Simulation summary

Crystal  Space group  Case  Theory  Remark  Result
Mg2CuN2  C2/m, no. 12  -  r2SCAN+rVV10  -  volume per atom 12.5 A^3/atom
LiCu3TiTe4  P-43m  +3% biaxial strain in the (111) plane  hybrid DFT (HSE06)  without LO-TO splitting  highest optical phonon frequency at Γ 294 1/cm
KAg2SbS4  I-42m, no. 121  -  RPBE  -  E_form -0.37 eV/atom
Ag3NbS4  P-43m  Ho on Ag's site, in the growth that favours it most  r2SCAN+rVV10 with HSE06 band edges  -  formation energy in the +1 charge state with the Fermi level at the valence band maximum 2.40 eV; formation energy in the 0 charge state with the Fermi level at the valence band maximum 3.49 eV; formation energy in the -2 charge state with the Fermi level at the valence band maximum 8.89 eV
TaSb2  C2/m, no. 12  electron transport  r2SCAN + SOC  The undoped crystal's own electrons and holes change the coefficient by 10 μV/K or more up to 10²⁰ per cm³ at 300 K, up to 10²⁰ at 600 K and up to 10²¹ at 900 K, and the second set's often at heavier doping and lower temperature too. Those values hang on the overlap, and on giving electrons and holes the same relaxation time. HSE06 gives these bands no gap  Seebeck coefficient at 300 K and a carrier concentration of 1e+18 cm⁻³ -12 μV K⁻¹; Seebeck coefficient at 300 K and a carrier concentration of 1e+19 cm⁻³ -12 μV K⁻¹; Seebeck coefficient at 300 K and a carrier concentration of 1e+20 cm⁻³ -19 μV K⁻¹; Seebeck coefficient at 300 K and a carrier concentration of 1e+21 cm⁻³ -27 μV K⁻¹
CoAlCr2N4  R-3m, no. 166  -  hybrid DFT (HSE06)  -  calculated band gap 2.16 eV
hexagonal BN  -  Fe_i migration, q=0, unpaired electrons: 2  RPA+ on r2SCAN's orbitals  this method missed its lab check  diffusion barrier in the (0 0 1) plane 0.67 eV
LaPbSbO6  P312, no. 149  at 15 GPa  DD-r2SCANH  -  calculated minimum vertical band gap 5.248 eV